DFT results

Within r²SCAN+U, Ce2HCl3 [C2/m, No. 12] is found to have an energy above the ground-state hull of 0.0 meV atom⁻¹ and a density ρ of 4.16 g/cm³.